Computed values

* Cu3Nb2O8 (P-1), at 600 K: DFT-r2SCAN cutoff frequency for 50% of the phonon heat transport in 100 nm grains 65 cm⁻¹, cutoff frequency for 90% of the phonon heat transport in 100 nm grains 311 cm⁻¹